Within DFT (r2SCAN), a neutral Sb-on-In antisite defect (site 3 of 6) in In<sub>2</sub>AsSb (space group Pm) (supercell of 24 atoms) is found to have a mean outward shift of the defect site's first shell of neighbours of 0.108 Å and a largest shift of a host atom of 0.154 Å.
Within DFT (r2SCAN), a neutral missing In atom (site 1 of 2) in Mg<sub>12</sub>PtIn<sub>3</sub> (space group P4/mmm) (supercell of 32 atoms) is found to have a mean outward shift of the defect site's first shell of neighbours of -0.002 Å and a largest shift of a host atom of 0.024 Å.
Within DFT (r2SCAN), a neutral Fe vacancy (11-fold site) in FeNiB (space group Pmma) (36-atom cell) is found to have a mean outward shift of the defect site's first shell of neighbours of -0.059 Å and a largest shift of a host atom of 0.265 Å.
Within DFT (r2SCAN), a neutral missing Ir atom (site 1 of 4) in W<sub>2</sub>Ir<sub>9</sub>Pt (space group P4/mmm) (supercell of 48 atoms) is found to have a mean outward shift of the defect site's first shell of neighbours of -0.005 Å and a largest shift of a host atom of 0.035 Å.
A neutral Nb vacancy (site 2 of 2) in Ti2Nb3CN4 (space group P-6m2) (40-atom cell) was studied in DFT (r2SCAN), where its mean outward shift of the defect site's first shell of neighbours equals 0.087 Å and its largest shift of a host atom equals 0.477 Å.
A neutral Mg-on-Ti antisite defect (site 3 of 3) in MgTi<sub>5</sub>Ni<sub>6</sub> (space group C2/m) (supercell of 24 atoms) was studied in DFT (r2SCAN) (remark: doubtful: the result may have an error that comes from the set-up or the analysis), where its mean outward shift of the defect site's first shell of neighbours equals 0.073 Å.
Within DFT (r2SCAN), a neutral missing Ga atom (next to 2 S and 2 Se) in GaSeS (space group P1) (supercell of 36 atoms) is found to have a mean outward shift of the defect site's first shell of neighbours of -0.195 Å and a largest shift of a host atom of 1.286 Å.
Within DFT (r2SCAN), a neutral missing Ge atom in Na<sub>2</sub>MnGeO<sub>4</sub> (space group Pc) (supercell of 32 atoms) is found to have a mean outward shift of the defect site's first shell of neighbours of 0.456 Å and a largest shift of a host atom of 0.965 Å.
Within DFT (r2SCAN), a neutral F vacancy in BaRuO4F (space group C2/m) (28-atom cell) is found to have a mean outward shift of the defect site's first shell of neighbours of 0.358 Å and a largest shift of a host atom of 1.398 Å.
A neutral Zr-on-Nb antisite defect in ZrNb<sub>2</sub>P (space group Cmcm) (supercell of 24 atoms) was studied in DFT (r2SCAN), where its mean outward shift of the defect site's first shell of neighbours equals 0.030 Å and its largest shift of a host atom equals 0.054 Å.
A neutral missing P atom (next to 4 B) in Al<sub>3</sub>B<sub>5</sub>N<sub>5</sub>P<sub>3</sub> (space group P1) (supercell of 32 atoms) was studied in HSE06+D3, where its mean outward shift of the defect site's first shell of neighbours equals 0.042 Å and its largest shift of a host atom equals 0.674 Å.
Within DFT (r2SCAN), a neutral Rh-on-Zn antisite defect in Rh<sub>4</sub>CuZnGa<sub>2</sub> (space group P4/mmm) (supercell of 32 atoms) is found to have a mean outward shift of the defect site's first shell of neighbours of 0.015 Å and a largest shift of a host atom of 0.016 Å.
Within DFT (r2SCAN), a neutral missing In atom (site 2 of 8) in In<sub>8</sub>As<sub>3</sub>Sb<sub>5</sub> (space group R3m) (supercell of 48 atoms) is found to have a mean outward shift of the defect site's first shell of neighbours of -0.451 Å and a largest shift of a host atom of 0.466 Å.